DFT results

Calculations on rhombohedral Rb₄Ba₆Ni₅Ir₅O₃₀ (R3̄m) with r²SCAN yield a conventional cell volume (hexagonal axes) of 2068 Å³, a number of atoms in the cell of 150 and a volume per atom of 13.79 Å³. With r²SCAN, we obtain for trigonal Hf₄TiAl₃C₇ (P3m1) a conventional cell volume of 176.7 Å³ and a number of atoms in the cell of 15. Calculations on tetragonal Cr₅B₃ (I4/mcm) with SCAN+rVV10 yield a conventional cell volume (32 atoms) of 285.5 Å³. Calculations on orthorhombic CrNCl (Pmmn) with r2SCAN+rVV10 yield a conventional cell volume of 93.48 Å³ and a number of formula units Z of 2. Calculations on hexagonal BaCd₃In₂ (P6/mmm) with PBE yield a conventional cell volume of 173.3 Å³, a number of formula units Z of 1 and a volume per atom of 28.89 Å³. With HSE12s, we obtain for triclinic Pt₅Si (P1̄) a conventional cell volume (Z = 1) of 89.30 Å³. With PBE+D3(BJ), we obtain for trigonal TiMoSe₄ (P3̄m1) a conventional cell volume (Z = 2) of 243.4 Å³ and a volume per atom of 20.28 Å³. Calculations on tetragonal IrRhIn₂ (P4/mmm) with r²SCAN yield a conventional cell volume (4 atoms) of 66.42 Å³.